r2SCAN meta-GGA gives Ba2LaRh9 [R-3m] (remark: metallic, and in good metals electrons carry most of the heat) a bulk over shear modulus of 3.39, a longitudinal sound speed of 4.20 km/s, a transverse sound speed of 1.93 km/s, a mean sound speed of 2.18 km/s, a Debye temperature of 243 K and a minimum lattice thermal conductivity of 0.63 W/(m K).

r2SCAN meta-GGA predicts that CrRh2O6 [P42/mnm] (remark: metallic, and in good metals electrons carry most of the heat) has a bulk over shear modulus of 2.43, a longitudinal sound speed of 7.77 km/s, a transverse sound speed of 4.00 km/s, a mean sound speed of 4.48 km/s, a Debye temperature of 618 K and a minimum lattice thermal conductivity of 1.9 W/(m K).

r2SCAN meta-GGA predicts that Pt3AuSb8 [R-3] (remark: metallic, and in good metals electrons carry most of the heat) has a bulk over shear modulus of 1.91, a longitudinal sound speed of 4.17 km/s, a transverse sound speed of 2.31 km/s, a mean sound speed of 2.58 km/s, a Debye temperature of 268 K and a minimum lattice thermal conductivity of 0.60 W/(m K).

r2SCAN meta-GGA gives Ca2As3 [P2/c] a bulk over shear modulus of 1.57, a longitudinal sound speed of 4.48 km/s, a transverse sound speed of 2.63 km/s, a mean sound speed of 2.92 km/s, a Debye temperature of 301 K and a minimum lattice thermal conductivity of 0.65 W/(m K).

r2SCAN meta-GGA gives MgRh6Ge3P [P-6m2] (remark: metallic, and in good metals electrons carry most of the heat) a bulk over shear modulus of 2.68, a longitudinal sound speed of 5.71 km/s, a transverse sound speed of 2.85 km/s, a mean sound speed of 3.20 km/s, a Debye temperature of 389 K and a minimum lattice thermal conductivity of 1.1 W/(m K).

r2SCAN meta-GGA gives MoNiRhPt [I-4m2] (remark: metallic, and in good metals electrons carry most of the heat) a bulk over shear modulus of 2.23, a longitudinal sound speed of 5.73 km/s, a transverse sound speed of 3.04 km/s, a mean sound speed of 3.39 km/s, a Debye temperature of 422 K and a minimum lattice thermal conductivity of 1.1 W/(m K).

r2SCAN meta-GGA predicts that YCu2Zn5 [Immm] (remark: metallic, and in good metals electrons carry most of the heat) has a bulk over shear modulus of 3.15, a longitudinal sound speed of 4.34 km/s, a transverse sound speed of 2.05 km/s, a mean sound speed of 2.31 km/s, a Debye temperature of 274 K and a minimum lattice thermal conductivity of 0.75 W/(m K).

r2SCAN+rVV10 gives nickel phosphorus triselenide (NiPSe3) [C2/m] a bulk over shear modulus of 1.62, a longitudinal sound speed of 3.60 km/s, a transverse sound speed of 2.09 km/s, a mean sound speed of 2.32 km/s, a Debye temperature of 249 K and a minimum lattice thermal conductivity of 0.56 W/(m K).

r2SCAN meta-GGA predicts that B2 ScMg [Pm-3m] (remark: metallic, and in good metals electrons carry most of the heat) has a bulk over shear modulus of 1.64, a longitudinal sound speed of 6.18 km/s, a transverse sound speed of 3.58 km/s, a mean sound speed of 3.98 km/s, a Debye temperature of 414 K and a minimum lattice thermal conductivity of 0.91 W/(m K).

r2SCAN+U predicts that Ca2MnO3 [Immm] has a bulk over shear modulus of 1.73, a longitudinal sound speed of 7.57 km/s, a transverse sound speed of 4.33 km/s, a mean sound speed of 4.81 km/s, a Debye temperature of 612 K and a minimum lattice thermal conductivity of 1.7 W/(m K).

r2SCAN+rVV10 predicts that Tl2PtBr2Cl2 [Pmm2] has a bulk over shear modulus of 2.08, a longitudinal sound speed of 2.23 km/s, a transverse sound speed of 1.21 km/s, a mean sound speed of 1.35 km/s, a Debye temperature of 127 K and a minimum lattice thermal conductivity of 0.26 W/(m K).

r2SCAN meta-GGA predicts that SrAu3Si [I4mm] (remark: metallic, and in good metals electrons carry most of the heat) has a bulk over shear modulus of 4.51, a longitudinal sound speed of 3.27 km/s, a transverse sound speed of 1.35 km/s, a mean sound speed of 1.53 km/s, a Debye temperature of 164 K and a minimum lattice thermal conductivity of 0.43 W/(m K).

r2SCAN meta-GGA gives Y4ZnSe3 [I4/mmm] (remark: metallic, and in good metals electrons carry most of the heat) a bulk over shear modulus of 1.67, a longitudinal sound speed of 4.87 km/s, a transverse sound speed of 2.81 km/s, a mean sound speed of 3.12 km/s, a Debye temperature of 321 K and a minimum lattice thermal conductivity of 0.70 W/(m K).

r2SCAN meta-GGA predicts that Ta2RhPd [I4/mmm] (remark: metallic, and in good metals electrons carry most of the heat) has a bulk over shear modulus of 2.99, a longitudinal sound speed of 4.81 km/s, a transverse sound speed of 2.32 km/s, a mean sound speed of 2.60 km/s, a Debye temperature of 309 K and a minimum lattice thermal conductivity of 0.83 W/(m K).

r2SCAN meta-GGA gives BiMgTeO6 [P-31c] (remark: metallic, and in good metals electrons carry most of the heat) a bulk over shear modulus of 1.78, a longitudinal sound speed of 5.96 km/s, a transverse sound speed of 3.38 km/s, a mean sound speed of 3.76 km/s, a Debye temperature of 484 K and a minimum lattice thermal conductivity of 1.3 W/(m K).

r2SCAN meta-GGA gives Cu3NbTe2S2 [Cmm2] a bulk over shear modulus of 1.53, a longitudinal sound speed of 3.74 km/s, a transverse sound speed of 2.21 km/s, a mean sound speed of 2.44 km/s, a Debye temperature of 254 K and a minimum lattice thermal conductivity of 0.55 W/(m K).

r2SCAN meta-GGA gives ScZr3Co4 [Pmmm] (remark: metallic, and in good metals electrons carry most of the heat) a bulk over shear modulus of 1.80, a longitudinal sound speed of 5.60 km/s, a transverse sound speed of 3.16 km/s, a mean sound speed of 3.52 km/s, a Debye temperature of 413 K and a minimum lattice thermal conductivity of 1.0 W/(m K).

r2SCAN meta-GGA gives La3Ni [Pnma] (remark: metallic, and in good metals electrons carry most of the heat) a bulk over shear modulus of 2.06, a longitudinal sound speed of 2.50 km/s, a transverse sound speed of 1.36 km/s, a mean sound speed of 1.51 km/s, a Debye temperature of 144 K and a minimum lattice thermal conductivity of 0.30 W/(m K).

r2SCAN meta-GGA predicts that ZrPdZn2 [F-43m] (remark: metallic, and in good metals electrons carry most of the heat) has a bulk over shear modulus of 4.29, a longitudinal sound speed of 4.56 km/s, a transverse sound speed of 1.92 km/s, a mean sound speed of 2.18 km/s, a Debye temperature of 257 K and a minimum lattice thermal conductivity of 0.73 W/(m K).

r2SCAN meta-GGA predicts that Sc3Ir2In4 [P-6] (remark: metallic, and in good metals electrons carry most of the heat) has a bulk over shear modulus of 2.00, a longitudinal sound speed of 4.27 km/s, a transverse sound speed of 2.34 km/s, a mean sound speed of 2.61 km/s, a Debye temperature of 286 K and a minimum lattice thermal conductivity of 0.67 W/(m K).

r2SCAN meta-GGA predicts that AgPt(SO4)2 [C2/m] has a bulk over shear modulus of 2.35, a longitudinal sound speed of 3.88 km/s, a transverse sound speed of 2.02 km/s, a mean sound speed of 2.26 km/s, a Debye temperature of 285 K and a minimum lattice thermal conductivity of 0.79 W/(m K).

r2SCAN+rVV10 gives cubic ruthenium tetroxide a bulk over shear modulus of 1.41, a longitudinal sound speed of 2.95 km/s, a transverse sound speed of 1.78 km/s, a mean sound speed of 1.97 km/s, a Debye temperature of 241 K and a minimum lattice thermal conductivity of 0.61 W/(m K).

r2SCAN meta-GGA gives Sr2ZnAl [Amm2] (remark: metallic, and in good metals electrons carry most of the heat) a bulk over shear modulus of 1.74, a longitudinal sound speed of 3.86 km/s, a transverse sound speed of 2.20 km/s, a mean sound speed of 2.44 km/s, a Debye temperature of 228 K and a minimum lattice thermal conductivity of 0.45 W/(m K).

r2SCAN meta-GGA predicts that VFe6Si5 [Immm] (remark: metallic, and in good metals electrons carry most of the heat) has a bulk over shear modulus of 1.61, a longitudinal sound speed of 8.03 km/s, a transverse sound speed of 4.68 km/s, a mean sound speed of 5.19 km/s, a Debye temperature of 707 K and a minimum lattice thermal conductivity of 2.0 W/(m K).

r2SCAN meta-GGA predicts that Sr2Rh4InSn3 [P-4m2] (remark: metallic, and in good metals electrons carry most of the heat) has a bulk over shear modulus of 3.33, a longitudinal sound speed of 4.17 km/s, a transverse sound speed of 1.93 km/s, a mean sound speed of 2.17 km/s, a Debye temperature of 230 K and a minimum lattice thermal conductivity of 0.57 W/(m K).

r2SCAN meta-GGA gives Y6BiP3Se2 [C2/m] (remark: metallic, and in good metals electrons carry most of the heat) a bulk over shear modulus of 1.52, a longitudinal sound speed of 5.22 km/s, a transverse sound speed of 3.09 km/s, a mean sound speed of 3.42 km/s, a Debye temperature of 350 K and a minimum lattice thermal conductivity of 0.75 W/(m K).

r2SCAN meta-GGA gives LaIr3Si7 [R-3c] a bulk over shear modulus of 1.41, a longitudinal sound speed of 6.32 km/s, a transverse sound speed of 3.82 km/s, a mean sound speed of 4.22 km/s, a Debye temperature of 502 K and a minimum lattice thermal conductivity of 1.2 W/(m K).

r2SCAN meta-GGA predicts that Hf2ZnB2 [Cmmm] (remark: metallic, and in good metals electrons carry most of the heat) has a bulk over shear modulus of 1.26, a longitudinal sound speed of 5.59 km/s, a transverse sound speed of 3.47 km/s, a mean sound speed of 3.83 km/s, a Debye temperature of 485 K and a minimum lattice thermal conductivity of 1.3 W/(m K).

r2SCAN meta-GGA predicts that LaZn3 [Cmcm] (remark: metallic, and in good metals electrons carry most of the heat) has a bulk over shear modulus of 2.50, a longitudinal sound speed of 3.74 km/s, a transverse sound speed of 1.91 km/s, a mean sound speed of 2.14 km/s, a Debye temperature of 234 K and a minimum lattice thermal conductivity of 0.57 W/(m K).

r2SCAN+rVV10 predicts that NaSmTe2 [R-3m] has a bulk over shear modulus of 1.58, a longitudinal sound speed of 3.33 km/s, a transverse sound speed of 1.95 km/s, a mean sound speed of 2.16 km/s, a Debye temperature of 202 K and a minimum lattice thermal conductivity of 0.40 W/(m K).

r2SCAN+U gives Ba3NbV2O9 [Cm] a bulk over shear modulus of 1.53, a longitudinal sound speed of 6.77 km/s, a transverse sound speed of 4.00 km/s, a mean sound speed of 4.43 km/s, a Debye temperature of 562 K and a minimum lattice thermal conductivity of 1.5 W/(m K).

r2SCAN+rVV10 predicts that CuHg2AlTe4 [Pmn21] has a bulk over shear modulus of 2.70, a longitudinal sound speed of 3.29 km/s, a transverse sound speed of 1.64 km/s, a mean sound speed of 1.84 km/s, a Debye temperature of 175 K and a minimum lattice thermal conductivity of 0.37 W/(m K).